Calculations on electrons in Cu2CdGeS4 (space group I-42m) with r2SCAN + SOC (remark: The undoped crystal's own electrons and holes change the coefficient by 10 μV/K or more up to 10¹⁸ per cm³ at 900 K, and the second set's often at heavier doping and lower temperature too. Those values hang on the gap, and on giving electrons and holes the same relaxation time. r2SCAN usually makes a gap too narrow. HSE06 gives these bands a gap of 1.60 eV) yield a 900 K Seebeck coefficient when doped to 1e+18 carriers per cubic centimeter of -350 μV K⁻¹, a 900 K Seebeck coefficient when doped to 1e+19 carriers per cubic centimeter of -226 μV K⁻¹ and a 900 K Seebeck coefficient when doped to 1e+20 carriers per cubic centimeter of -108 μV K⁻¹.
Calculations on electrons in AgCu2PS4 (space group I-42m) with r2SCAN + SOC yield a 900 K Seebeck coefficient when doped to 1e+18 carriers per cubic centimeter of -651 μV K⁻¹, a 900 K Seebeck coefficient when doped to 1e+19 carriers per cubic centimeter of -456 μV K⁻¹, a 900 K Seebeck coefficient when doped to 1e+20 carriers per cubic centimeter of -280 μV K⁻¹ and a 900 K Seebeck coefficient when doped to 1e+21 carriers per cubic centimeter of -142 μV K⁻¹.
Calculations on electron transport in Sn2Ag3Si3P6 (space group I-43m) with r2SCAN + SOC (remark: The undoped crystal's own electrons and holes change the coefficient by 10 μV/K or more up to 10¹⁹ per cm³ at 600 K and up to 10²⁰ at 900 K, and the second set's often at heavier doping and lower temperature too. Those values hang on the gap, and on giving electrons and holes the same relaxation time. r2SCAN usually makes a gap too narrow. HSE06 gives these bands a gap of 0.49 eV) yield a 900 K Seebeck coefficient when doped to 1e+18 carriers per cubic centimeter of -12 μV K⁻¹, a 900 K Seebeck coefficient when doped to 1e+19 carriers per cubic centimeter of -40 μV K⁻¹, a 900 K Seebeck coefficient when doped to 1e+20 carriers per cubic centimeter of -192 μV K⁻¹ and a 900 K Seebeck coefficient when doped to 1e+21 carriers per cubic centimeter of -125 μV K⁻¹.
With HSE06 + SOC, we obtain for electron transport in Ga3Ag3SiSe8 (space group P-4) a 900 K Seebeck coefficient when doped to 1e+18 carriers per cubic centimeter of -415 μV K⁻¹, a 900 K Seebeck coefficient when doped to 1e+19 carriers per cubic centimeter of -224 μV K⁻¹ and a 900 K Seebeck coefficient when doped to 1e+20 carriers per cubic centimeter of -81 μV K⁻¹.
Calculations on electrons in BaAs2F8 (space group C2/m) with HSE06 + SOC yield a 900 K Seebeck coefficient when doped to 1e+18 carriers per cubic centimeter of -748 μV K⁻¹, a 900 K Seebeck coefficient when doped to 1e+19 carriers per cubic centimeter of -550 μV K⁻¹, a 900 K Seebeck coefficient when doped to 1e+20 carriers per cubic centimeter of -352 μV K⁻¹ and a 900 K Seebeck coefficient when doped to 1e+21 carriers per cubic centimeter of -158 μV K⁻¹.
Calculations on electron transport in Li3VO4·8H2O (space group P1) with HSE06 + SOC (remark: The electrons are so heavy that they may hop rather than move in bands, which the calculation assumes) yield a 900 K Seebeck coefficient when doped to 1e+18 carriers per cubic centimeter of -828 μV K⁻¹, a 900 K Seebeck coefficient when doped to 1e+19 carriers per cubic centimeter of -630 μV K⁻¹, a 900 K Seebeck coefficient when doped to 1e+20 carriers per cubic centimeter of -431 μV K⁻¹ and a 900 K Seebeck coefficient when doped to 1e+21 carriers per cubic centimeter of -227 μV K⁻¹.
Calculations on electron transport in VHgAgO4 (space group C2) with r2SCAN + SOC yield a 900 K Seebeck coefficient when doped to 1e+18 carriers per cubic centimeter of -712 μV K⁻¹, a 900 K Seebeck coefficient when doped to 1e+19 carriers per cubic centimeter of -514 μV K⁻¹, a 900 K Seebeck coefficient when doped to 1e+20 carriers per cubic centimeter of -319 μV K⁻¹ and a 900 K Seebeck coefficient when doped to 1e+21 carriers per cubic centimeter of -142 μV K⁻¹.
Calculations on holes in NH4In(HPO3)2 (space group P63mc) with HSE06 + SOC yield a 900 K Seebeck coefficient when doped to 1e+18 carriers per cubic centimeter of 731 μV K⁻¹, a 900 K Seebeck coefficient when doped to 1e+19 carriers per cubic centimeter of 533 μV K⁻¹, a 900 K Seebeck coefficient when doped to 1e+20 carriers per cubic centimeter of 335 μV K⁻¹ and a 900 K Seebeck coefficient when doped to 1e+21 carriers per cubic centimeter of 138 μV K⁻¹.